DFT results

[PBEsol, quasi-harmonic to first order, at constant pressure, with the electrons' part, if any] Nd2Zr2O7 (Fd-3m): heat capacity at constant pressure at 300 K by PBEsol = 228 J/(mol K) [lab value: heat capacity = 223.39 J/(mol K) (298 K)]
[r2SCAN meta-GGA] L12 TiIr3 (Pm-3m): E_hull = 0.0 meV per atom, cohesive energy of the solid = 7.30 eV atom⁻¹, DOS at the Fermi level = 0.67 per eV per atom, bare electronic specific heat coefficient γ = 6.32 mJ/(mol K²), mass density = 18.16 g/cc, formation enthalpy with spin-orbit coupling = -0.781 eV atom⁻¹
[PBEsol+DMFT] CoFe2Si (Fm-3m, #225): coefficient of the T-linear term in the electronic heat capacity = 86.08 mJ/(mol K²)
[r2SCAN meta-GGA] Mn4Si7 (P-4c2): phonon contribution to the entropy (T = 50 K) = 8 J/(mol K), phonon contribution to the entropy (T = 100 K) = 38 J/(mol K), phonon contribution to the entropy (T = 200 K) = 128 J/(mol K), phonon contribution to the entropy (T = 298 K) = 209 J/(mol K), phonon contribution to the entropy (T = 600 K) = 381 J/(mol K), phonon contribution to the entropy (T = 1000 K) = 516 J/(mol K) [lab value: standard entropy = 228.1 J/(mol K) (298 K)]